[DFT-r2SCAN] rhombohedral Zr2Be17 [R-3m] (remark: metallic, and in good metals electrons carry most of the heat): ratio of bulk to shear moduli (K/G) = 0.86, longitudinal sound velocity vL = 10.3 km s⁻¹, speed of sound (transverse waves) = 6.97 km s⁻¹, vm = 7.61 km s⁻¹, ΘD = 1074 K, κL,min = 3.0 W/(m K)
[DFT-r2SCAN] Zn2PdF8 [C2/m]: ratio of bulk to shear moduli (K/G) = 3.17, longitudinal sound velocity vL = 4.80 km s⁻¹, speed of sound (transverse waves) = 2.26 km s⁻¹, vm = 2.55 km s⁻¹, ΘD = 333 K, κL,min = 1.0 W/(m K)
[DFT-r2SCAN] rhombohedral TaNbC2 [R3m] (remark: metallic, and in good metals electrons carry most of the heat): ratio of bulk to shear moduli (K/G) = 1.47, longitudinal sound velocity vL = 7.43 km s⁻¹, speed of sound (transverse waves) = 4.44 km s⁻¹, vm = 4.91 km s⁻¹, ΘD = 650 K, κL,min = 1.8 W/(m K)
[DFT-r2SCAN] Pd2CuAgAu4 [P4/mmm] (remark: metallic, and in good metals electrons carry most of the heat): ratio of bulk to shear moduli (K/G) = 4.76, longitudinal sound velocity vL = 3.60 km s⁻¹, speed of sound (transverse waves) = 1.46 km s⁻¹, vm = 1.65 km s⁻¹, ΘD = 195 K, κL,min = 0.57 W/(m K)
[r2SCAN+rVV10] α-SnS [Pnma]: ratio of bulk to shear moduli (K/G) = 1.43, longitudinal sound velocity vL = 3.55 km s⁻¹, speed of sound (transverse waves) = 2.13 km s⁻¹, vm = 2.36 km s⁻¹, ΘD = 242 K, κL,min = 0.52 W/(m K); vs measured: longitudinal speed of sound 3715 m/s, or 3.715 km/s (ultrasonic pulse echo), transverse speed of sound 1701 m/s, or 1.701 km/s (ultrasonic pulse echo), Debye temperature 270 K (orthorhombic, 80 K)
[DFT-r2SCAN] rhombohedral Ba7Bi(BO3)6 [R-3]: ratio of bulk to shear moduli (K/G) = 2.23, longitudinal sound velocity vL = 4.40 km s⁻¹, speed of sound (transverse waves) = 2.33 km s⁻¹, vm = 2.60 km s⁻¹, ΘD = 312 K, κL,min = 0.82 W/(m K)
[DFT-r2SCAN] CaCoRhB2 [I-4m2] (remark: metallic, and in good metals electrons carry most of the heat): ratio of bulk to shear moduli (K/G) = 1.36, longitudinal sound velocity vL = 6.03 km s⁻¹, speed of sound (transverse waves) = 3.67 km s⁻¹, vm = 4.06 km s⁻¹, ΘD = 507 K, κL,min = 1.3 W/(m K)
[r2SCAN+rVV10] monoclinic SrGe2F6 [C2/m]: ratio of bulk to shear moduli (K/G) = 2.40, longitudinal sound velocity vL = 3.79 km s⁻¹, speed of sound (transverse waves) = 1.96 km s⁻¹, vm = 2.19 km s⁻¹, ΘD = 259 K, κL,min = 0.68 W/(m K)
[r2SCAN+rVV10] BPN3H9 [P21/c]: ratio of bulk to shear moduli (K/G) = 1.86, longitudinal sound velocity vL = 3.95 km s⁻¹, speed of sound (transverse waves) = 2.21 km s⁻¹, vm = 2.46 km s⁻¹, ΘD = 355 K, κL,min = 1.1 W/(m K)
[DFT-r2SCAN] monoclinic La2PdPt [P2_1/m] (remark: metallic, and in good metals electrons carry most of the heat): ratio of bulk to shear moduli (K/G) = 3.93, longitudinal sound velocity vL = 3.35 km s⁻¹, speed of sound (transverse waves) = 1.46 km s⁻¹, vm = 1.65 km s⁻¹, ΘD = 167 K, κL,min = 0.40 W/(m K)
[DFT-r2SCAN] hexagonal TbCo3Ga2 [P6/mmm] (remark: metallic, and in good metals electrons carry most of the heat): ratio of bulk to shear moduli (K/G) = 2.26, longitudinal sound velocity vL = 4.86 km s⁻¹, speed of sound (transverse waves) = 2.57 km s⁻¹, vm = 2.87 km s⁻¹, ΘD = 348 K, κL,min = 0.92 W/(m K)
[r2SCAN+U] orthorhombic MgMnO(AsO4) [P2_12_12_1]: ratio of bulk to shear moduli (K/G) = 2.28, longitudinal sound velocity vL = 5.08 km s⁻¹, speed of sound (transverse waves) = 2.67 km s⁻¹, vm = 2.98 km s⁻¹, ΘD = 380 K, κL,min = 1.1 W/(m K)
[DFT-r2SCAN] Mg2ZnN2 [I4/mmm]: ratio of bulk to shear moduli (K/G) = 1.91, longitudinal sound velocity vL = 7.19 km s⁻¹, speed of sound (transverse waves) = 4.00 km s⁻¹, vm = 4.45 km s⁻¹, ΘD = 581 K, κL,min = 1.6 W/(m K)
[r2SCAN+U] cubic Cu3Mn4O12 [Im-3]: ratio of bulk to shear moduli (K/G) = 1.87, longitudinal sound velocity vL = 8.16 km s⁻¹, speed of sound (transverse waves) = 4.56 km s⁻¹, vm = 5.08 km s⁻¹, ΘD = 714 K, κL,min = 2.1 W/(m K)
[DFT-r2SCAN] hexagonal Mg2PtGa3 [P6_3/mmc] (remark: metallic, and in good metals electrons carry most of the heat): ratio of bulk to shear moduli (K/G) = 2.31, longitudinal sound velocity vL = 4.60 km s⁻¹, speed of sound (transverse waves) = 2.41 km s⁻¹, vm = 2.69 km s⁻¹, ΘD = 314 K, κL,min = 0.80 W/(m K)
[DFT-r2SCAN] orthorhombic SrSc4O6 [Cmcm] (remark: metallic, and in good metals electrons carry most of the heat): ratio of bulk to shear moduli (K/G) = 1.84, longitudinal sound velocity vL = 7.76 km s⁻¹, speed of sound (transverse waves) = 4.35 km s⁻¹, vm = 4.84 km s⁻¹, ΘD = 629 K, κL,min = 1.7 W/(m K)
[DFT-r2SCAN] monoclinic La2Mg3Pd2 [C2/m] (remark: metallic, and in good metals electrons carry most of the heat): ratio of bulk to shear moduli (K/G) = 2.50, longitudinal sound velocity vL = 4.02 km s⁻¹, speed of sound (transverse waves) = 2.05 km s⁻¹, vm = 2.30 km s⁻¹, ΘD = 238 K, κL,min = 0.55 W/(m K)
[DFT-r2SCAN] orthorhombic SrMg5Ag2 [Immm] (remark: metallic, and in good metals electrons carry most of the heat): ratio of bulk to shear moduli (K/G) = 2.27, longitudinal sound velocity vL = 4.20 km s⁻¹, speed of sound (transverse waves) = 2.21 km s⁻¹, vm = 2.47 km s⁻¹, ΘD = 253 K, κL,min = 0.57 W/(m K)
[DFT-r2SCAN] tetragonal Ag2BeGeSe4 [I-4]: ratio of bulk to shear moduli (K/G) = 3.22, longitudinal sound velocity vL = 3.90 km s⁻¹, speed of sound (transverse waves) = 1.83 km s⁻¹, vm = 2.06 km s⁻¹, ΘD = 215 K, κL,min = 0.52 W/(m K)
[DFT-r2SCAN] monoclinic Sc8Al2Sn [C2/m] (remark: metallic, and in good metals electrons carry most of the heat): ratio of bulk to shear moduli (K/G) = 1.74, longitudinal sound velocity vL = 5.78 km s⁻¹, speed of sound (transverse waves) = 3.30 km s⁻¹, vm = 3.67 km s⁻¹, ΘD = 388 K, κL,min = 0.87 W/(m K)
[DFT-r2SCAN] orthorhombic Ca2MnRh2 [Immm] (remark: metallic, and in good metals electrons carry most of the heat): ratio of bulk to shear moduli (K/G) = 2.41, longitudinal sound velocity vL = 4.70 km s⁻¹, speed of sound (transverse waves) = 2.43 km s⁻¹, vm = 2.72 km s⁻¹, ΘD = 295 K, κL,min = 0.71 W/(m K)
[DFT-r2SCAN] CsH5I2O6F4 [P21/c]: ratio of bulk to shear moduli (K/G) = 1.81, longitudinal sound velocity vL = 2.97 km s⁻¹, speed of sound (transverse waves) = 1.67 km s⁻¹, vm = 1.86 km s⁻¹, ΘD = 231 K, κL,min = 0.61 W/(m K)
[DFT-r2SCAN] cubic Co9Se8 [Fm-3m]: ratio of bulk to shear moduli (K/G) = 1.10, longitudinal sound velocity vL = 4.11 km s⁻¹, speed of sound (transverse waves) = 2.63 km s⁻¹, vm = 2.89 km s⁻¹, ΘD = 337 K, κL,min = 0.80 W/(m K)
[r2SCAN+rVV10] Cu2As2Se5 [C2/m] (remark: metallic, and in good metals electrons carry most of the heat): ratio of bulk to shear moduli (K/G) = 2.01, longitudinal sound velocity vL = 3.16 km s⁻¹, speed of sound (transverse waves) = 1.73 km s⁻¹, vm = 1.92 km s⁻¹, ΘD = 201 K, κL,min = 0.45 W/(m K)